A15 Ti3Ir [Pm-3n] by r²SCAN, from the Fermi surface -> direction-averaged plasma frequency 3.23 eV
FeCo2 [I4/mmm] by r²SCAN, from the Fermi surface -> direction-averaged plasma frequency 7.16 eV
ZrHSe [Cm] by r²SCAN+rVV10, from the Fermi surface -> direction-averaged plasma frequency 0.86 eV
TlTiS2 [P6_3/mmc] by r²SCAN, from the Fermi surface -> direction-averaged plasma frequency 4.17 eV
HfTiAl6 [P4/mmm] by r²SCAN, from the Fermi surface -> direction-averaged plasma frequency 4.45 eV
SnTe3 [P4/mmm] by r²SCAN+rVV10, from the Fermi surface -> direction-averaged plasma frequency 7.98 eV
Sc3Bi2Se [Immm] by r²SCAN, from the Fermi surface -> direction-averaged plasma frequency 3.26 eV
Sc4Ni2C5 [Pmm2] by r²SCAN, from the Fermi surface -> direction-averaged plasma frequency 2.80 eV